{"compound": "La2RuPt3Ga4", "space_group": "P-4m2", "method": "r2SCAN", "elastic constant C11 [GPa]": 181, "elastic constant C12 [GPa]": 106, "elastic constant C13 [GPa]": 106, "elastic constant C33 [GPa]": 178, "elastic constant C44 [GPa]": 39.6, "elastic constant C66 [GPa]": 33.7}
{"compound": "LiNpMo2O8", "space_group": "C2", "method": "r²SCAN+U", "electric field gradient V_zz at Li [×10²¹ V/m²]": -0.06, "asymmetry parameter of the electric field gradient at Li": 0.11, "Li NQCC (absolute value) [MHz]": 0.058, "Li NQR frequency ν_NQR (highest line) [MHz]": 0.029}
{"compound": "Cs2VI3F", "space_group": "Immm", "system": "+2% uniaxial strain along [010]", "method": "MS1", "highest spin magnetic moment among all atomic sites [μ_B]": 2.693}
{"compound": "Sn3Ru2Sr", "space_group": "Cmcm", "method": "r2SCAN", "Ru NQCC (absolute value) [MHz]": 33.0, "Ru NQR frequency ν_NQR (highest line) [MHz]": 8.88}
{"compound": "B19 PtNb", "method": "r2SCAN", "average spin moment per Nb atom including induced moments [μ_B]": 0.39}
{"compound": "CoNi5Si6", "space_group": "Pmm2", "method": "r2SCAN", "remark": "without LO-TO splitting", "highest optical phonon frequency at Γ [1/cm]": 432}
{"compound": "Th2S5", "space_group": "Pbcn", "system": "Br on S's site, site 4c at 0 0.75 0.25", "method": "r²SCAN with HSE06 band edges", "transition level ε(-/+) measured from the VBM [eV]": 2.19, "transition level ε(-/+) measured down from the CBM [eV]": 0.55}
{"compound": "CdHg6Se5Te2", "space_group": "R3m", "method": "LDA", "volume [Å3/atom]": 29.7}
{"compound": "CuSrSb", "space_group": "P63/mmc", "system": "Mg replacing Cu (Mg_Cu)", "method": "r²SCAN+rVV10 with HSE06 band edges", "transition level ε(0/+) measured from the VBM [eV]": 0.37, "transition level ε(0/+) measured down from the CBM [eV]": 0.03}
{"compound": "TaPtTe5", "space_group": "Cmcm", "method": "r²SCAN + SOC", "remark": "The undoped crystal's own electrons and holes change the coefficient by 10 μV/K or more up to 10²¹ per cm³ at 300 K, up to 10²¹ at 600 K and up to 10²¹ at 900 K, and the second set's often at heavier doping and lower temperature too. Those values, of which some even have their sign reversed, hang on the overlap, and on giving electrons and holes the same relaxation time. r2SCAN can close a real gap", "intrinsic carrier conc. (T = 300 K) [cm^-3]": 2.4e+21, "intrinsic carrier conc. (T = 600 K) [cm^-3]": 2.4e+21, "intrinsic carrier conc. (T = 900 K) [cm^-3]": 2.5e+21}
{"compound": "In3CuSe5", "space_group": "P1", "method": "r²SCAN+rVV10 shifted to the HSE06 gap", "theoretical absorption onset relative to the band gap [eV]": 0.07, "direct absorption edge (α = 10 μm⁻¹) [eV]": 2.42, "optical absorption coefficient for vertical transitions at a wavelength of 589 nm [per μm]": 6.9, "photovoltaic efficiency limit of a 0.5 μm film from direct optical transitions [%]": 30.8}
{"compound": "pyrite-type PtSb2", "space_group": "Pa-3", "method": "HSE06 + SOC", "undoped electrical conductivity over relaxation time at room temperature [×10¹⁸ per Ω m s]": 0.39, "undoped electrical conductivity over relaxation time at 600 K [×10¹⁸ per Ω m s]": 3.6, "undoped electrical conductivity over relaxation time at 900 K [×10¹⁸ per Ω m s]": 10}
{"compound": "SnS/SnSe heterobilayer", "method": "r²SCAN+rVV10 with HSE06 band edges", "remark": "this method failed a lab check: barrier for holes", "band offset VBM(SnSe) − VBM(SnS) [eV]": 0.420}
{"compound": "SrC6F36P2", "space_group": "R-3", "method": "DD-r²SCANH with spin-orbit coupling", "difference between the lowest direct and fundamental band gaps (E_dir − E_g) in DD-r2SCANH [eV]": 0.00}
{"compound": "Bi3Co2MnS6", "space_group": "C2/m", "method": "MACE-MPA-0 (machine-learned potential)", "enthalpy of formation [eV atom⁻¹]": -0.32}
{"compound": "SnGeSTe", "space_group": "Pmn21", "method": "rVV10", "bulk modulus B [GPa]": 25}